crystal	space group	case	theory	remark	ΔH_f [eV atom⁻¹]
Al5NP2As2	No. 160	-	DFT (r2SCAN)	-	-0.6
C16H4Br4N4	No. 2	-	PET-OMAD-S+D3(BJ) (machine-learned potential)	doubtful: it relaxed to a cell whose proportions differ from the given one's by over 8%	0.1
Ba6Sb2PSe	No. 14	-	r2SCAN+rVV10	-	-1.4
KRuF6	No. 148	-	hybrid DFT (HSE06)	doubtful: it includes the strain energy of another functional's geometry	-2.2
LaCrNbO7	P-1	no spin	r2SCAN+rVV10	-	-2.8
orthorhombic ZnGeN2	-	-	DFT (r2SCAN)	-	-0.3
Eu3Ni13B2	No. 191	-	DFT (r2SCAN)	-	-0.2
Y2ZrN3	No. 139	-	DFT (r2SCAN)	-	-1.9